Computed values

crystal & symmetry & system & theory & remark & result \\
\hline
In$_{2}$Pd$_{4}$Mg$_{3}$ & P-3m1 & - & PET-MAD-S 1.6 (machine-learned potential) & - & shear modulus (Hill average) 27.23 GPa; Young's modulus (Hill average) 74.49 GPa; elastic constant C11 165.5 GPa; elastic constant C12 71.55 GPa; elastic constant C13 52.46 GPa; elastic constant C33 162.6 GPa \\
NiCoMn$_{2}$Si$_{2}$ & Pmc2$_{1}$ & superlattice with a 1 + 1 repeat & r²SCAN & - & volume 11.9 Å³ per atom \\
BiSeI (bismuth selenoiodide) & Pnma & mobile holes (h⁺) & HSE06 + spin-orbit coupling & - & Seebeck coefficient at 600 K (doping 1e+18 per cm³) 699 μV/K; Seebeck coefficient at 600 K (doping 1e+19 per cm³) 501 μV/K; Seebeck coefficient at 600 K (doping 1e+20 per cm³) 305 μV/K; Seebeck coefficient at 600 K (doping 1e+21 per cm³) 131 μV/K \\
P63/mmc BN(0001) on Pm-3m BaZrO3(100) & - & - & r2SCAN+rVV10 & - & work of separation 0.50 J/m²; shortest distance across 2.82 Å; interface dipole -0.54 eV \\
Sn$_{3}$Ti$_{5}$O$_{16}$ & P-4m2 & temperature: 300 & r2SCAN+U & - & lattice thermal conductivity along c at 300 K by the Boltzmann equation in r2SCAN+U 2.57 W/(m K) \\
a-Si$_{0.84}$Zr$_{0.16}$O$_{x}$N$_{y}$ (N/(N+O) = 0.29) & - & - & r2SCAN+rVV10 & a learned potential made the glass & mean Born charge (N) -2.21 e; mean Born charge (O) -1.88 e; mean Born charge (Si) 3.27 e; mean Born charge (Zr) 4.42 e \\
SrRuO$_{3}$(010) [Pnma]/FeP$_{2}$(101) [Pnnm] & - & - & r2SCAN+rVV10 & - & shortest distance across 1.68 Å; interface dipole 0.184 eV \\
PbMoB$_{2}$O$_{6}$ & R-3 & - & r2SCAN+U & - & electron mass (in the ab plane) 1.9 m_e \\
MnBaB$_{2}$O$_{5}$ & P2$_{1}$/c & - & r2SCAN+U & - & vibrational free energy (50 K) 93 meV/atom; vibrational free energy (100 K) 91 meV/atom; vibrational free energy (200 K) 82 meV/atom; vibrational free energy (298 K) 66 meV/atom; vibrational free energy (600 K) -14 meV/atom; vibrational free energy (1000 K) -172 meV/atom \\
Pd$_{2}$EuSi$_{2}$ & P4/nmm & - & MS-B86bl & - & density of states within about 0.2 eV of the Fermi level 1.269 states/eV per atom; spin polarisation near the Fermi level 65.79 %; largest spin moment on one atom 6.458 μB \\
Ga$_{2}$Pt$_{3}$Mg$_{3}$ & P6$_{3}$/mcm & - & r²SCAN & - & mean Bader basin volume (Mg) 6.5 Å³; mean Bader basin volume (Pt) 29.5 Å³; mean Bader basin volume (Ga) 12.4 Å³ \\
GaY$_{4}$Se$_{3}$ & Cmmm & - & r²SCAN & - & absorption of a small sphere in water (400 to 700 nm) 23 μm²/μm³; absorption of a small sphere in water (700 to 1350 nm) 11 μm²/μm³ \\